## Gd3Ag3Si2Ge (space group No. 189)
PBEsol results
bulk modulus B_0: 94 GPa

## Al2BiSb (space group No. 122)
r2SCAN+rVV10 results
bulk modulus B_0: 52 GPa

## Ho5Re2O12 (space group C2/m)
r²SCAN results
bulk modulus B_0: 186 GPa

## LaYSc2In4 (space group No. 166)
r²SCAN results
bulk modulus B_0: 62 GPa